| Compound | Space group | Case | Functional | Remark | Result |
|---|---|---|---|---|---|
| W₅Nb₆Ta | #71 | - | r2SCAN | - | hyperbolic bandwidth 0.00 eV; mean interband ε″ (800–2500 nm) 24 |
| yttrium nitride (YN) | #194 | - | r2SCAN+rVV10 | - | bulk elastic modulus 140 GPa |
| HfCs₂Br₅I | #107 | -2% [110] uniaxial strain | r2SCAN | without LO-TO splitting | highest-frequency Γ mode without LO–TO splitting 196 cm⁻¹ |
| Rh₃MgCa₂ | #194 | - | r2SCAN | - | real relative permittivity (n² − k²) at 633 nm 0.46; absorptive part ε2 of the complex permittivity for 633 nm light 19 |